{"formula": "Rb2PuSi3O9", "sg": "P63/m", "xc": "r²SCAN+U", "volume of the unit cell (30 atoms) [Å³]": 474.9}
{"formula": "1T-palladium ditelluride", "xc": "sX-LDA", "conventional cell volume (3 atoms) [Å³]": 69.19}
{"formula": "rhenium monocarbide", "sg": "Pm3̄m", "xc": "r²SCAN", "unit cell volume (Z = 3) [Å³]": 69.42}
{"formula": "N1 Sn1 Ti2", "sg": "R3m", "xc": "PET-MAD-S 1.6 (machine-learned potential)", "unit cell volume (hexagonal axes) [Å³]": 172.3, "number of formula units Z": 3}
{"formula": "AuCuSn2", "sg": "Pnnm", "xc": "RPBE", "cell volume (Z = 2) [Å³]": 178.2}
{"formula": "alpha-quartz-type gallium arsenate", "sg": "P3₁21", "xc": "r²SCAN", "conventional cell volume (Z = 3) [Å³]": 247.3, "volume per atom [Å³]": 13.74}
{"formula": "Sn2Ge3S2Se3", "sg": "R3m", "xc": "PET-OMat-S (machine-learned potential)", "cell volume (hexagonal axes, 30 atoms) [Å³]": 735.2, "volume per atom [Å³]": 24.51}
{"formula": "Hg1 Pb3 Se1 Te3", "sg": "Amm2", "xc": "PBE", "cell volume (16 atoms) [Å³]": 555.3, "volume per atom [Å³]": 34.71}
{"formula": "AcCrPuO6", "sg": "P-31c", "xc": "r²SCAN+U", "unit cell volume (18 atoms) [Å³]": 267.5}
{"formula": "Cd1 Hg1 Se2", "sg": "Cm", "xc": "SevenNet-0 (machine-learned potential)", "volume of the unit cell (16 atoms) [Å³]": 487.3}
{"formula": "hcp cadmium", "sg": "P6₃/mmc", "xc": "RPBE+D3", "conventional cell volume [Å³]": 46.91, "number of atoms in the cell": 2, "volume per atom [Å³]": 23.45}
{"formula": "Si4 Ti1 W1", "sg": "F222", "xc": "r²SCAN+SOC", "unit cell volume [Å³]": 327.9, "number of formula units Z": 4}
{"formula": "Ag1 Ni1 Pt1 Zn1", "sg": "I4̄m2", "xc": "r²SCAN", "unit cell volume (8 atoms) [Å³]": 112.3}
{"formula": "germanium phosphide", "sg": "R3̄m", "xc": "r²SCAN+D3(BJ)", "unit-cell volume (hexagonal axes, Z = 6) [Å³]": 259.3}
{"formula": "Ti4Cr4Si7", "sg": "I4/mmm", "xc": "r²SCAN", "unit cell volume (60 atoms) [Å³]": 828.0}
{"formula": "C1 Cu3 Se1", "sg": "Pmmm", "xc": "PBE", "conventional cell volume [Å³]": 69.69, "number of formula units Z": 1, "volume per atom [Å³]": 13.94}